Task: estimate the r2SCAN result for monoclinic Ti3Ni2Pd2As4 (No. 6).
Answer: conventional cell volume 171.6 Å³ and number of atoms in the cell 11

Q: What does rev-vdW-DF2 give for 3R-MoSSe (R3m)?
A: The unit cell volume (hexagonal axes) is 172.2 Å³ and the number of atoms in the cell is 9.

Q: What does r2SCAN give for tetragonal Pd7ZnAs2 (No. 139)?
A: The cell volume V is 316.4 Å³ and the number of atoms in the cell is 20.

Q: What does PBEsol give for orthorhombic LiBiWO6 (No. 74)?
A: The volume of the conventional unit cell (Z = 4) is 570.9 Å³.

Q: What does r²SCAN+rVV10 give for monoclinic AuInBi (No. 12)?
A: The unit cell volume (Z = 4) is 310.2 Å³.

Task: estimate the r2SCAN result for orthorhombic Ta6Cd3Ag (No. 38).
Answer: volume of the conventional unit cell (Z = 2) 373.4 Å³ and volume per atom 18.67 Å³

Task: estimate the r²SCAN+rVV10 result for tetragonal Sc5Co2Bi (No. 123).
Answer: volume of the unit cell (Z = 1) 157.8 Å³

Q: What does HSE06 give for RbCsHgTe (F-43m)?
A: The conventional cell volume is 704.7 Å³ and the number of atoms in the cell is 16.

Task: estimate the r²SCAN+U result for Ba2Fe7O18 (P-1).
Answer: cell volume 297.3 Å³ and number of atoms in the cell 27

Q: What does r2SCAN give for rhombohedral Ca4S3 (No. 166)?
A: The volume of the conventional unit cell (hexagonal axes) is 547.0 Å³ and the number of formula units Z is 3.

Q: What does HSE06 give for rhombohedral HgGaSbS (No. 160)?
A: The unit-cell volume (hexagonal axes) is 330.4 Å³ and the number of atoms in the cell is 12.

Q: What does PET-OMat-S (machine-learned potential) give for CsCl-type NpAs (Pm-3m)?
A: The volume of the unit cell is 42.93 Å³, the number of formula units Z is 1 and the volume per atom is 21.47 Å³.

Q: What does LDA give for cubic Fe (No. 225) (remark: doubtful)?
A: The unit cell volume is 38.62 Å³ and the number of atoms in the cell is 4.

Task: estimate the PET-MAD-S 1.6 (machine-learned potential) result for WC-type MoC.
Answer: volume of the conventional unit cell (2 atoms) 20.77 Å³

Task: estimate the PET-OMat-S (machine-learned potential) result for hexagonal LiCaP (No. 189).
Answer: volume of the conventional unit cell (9 atoms) 175.2 Å³

Q: What does r²SCAN+rVV10 give for tetragonal TeF4 (No. 76)?
A: The unit cell volume is 415.0 Å³ and the number of formula units Z is 4.

Task: estimate the MACE-MPA-0 (machine-learned potential) result for cubic HgSb3 (No. 221).
Answer: unit-cell volume 107.6 Å³ and number of formula units Z 1

Task: estimate the r2SCAN result for trigonal MgInO2 (No. 143).
Answer: volume of the conventional unit cell 898.6 Å³ and number of formula units Z 18

Q: What does r2SCAN give for Sc2IrGe3 (Cm)?
A: The cell volume V (12 atoms) is 212.3 Å³.

Q: What does SevenNet-l3i5 (machine-learned potential) give for trigonal Cu2ZnPbO4 (No. 164)?
A: The unit cell volume is 117.6 Å³, the number of atoms in the cell is 8 and the volume per atom is 14.71 Å³.

Task: estimate the r2SCAN result for tetragonal ZrInSn (No. 141).
Answer: cell volume V 545.8 Å³ and number of atoms in the cell 24

Task: estimate the r2SCAN result for orthorhombic SrMg2Ag (No. 63).
Answer: volume of the unit cell 433.1 Å³, number of formula units Z 4 and volume per atom 27.07 Å³

Task: estimate the PBE result for orthorhombic TaSbS5 (No. 63).
Answer: unit cell volume 992.1 Å³ and number of atoms in the cell 28

Q: What does r2SCAN give for RbSc3Ti2N6 (P-3m1)?
A: The volume of the unit cell (Z = 1) is 142.4 Å³.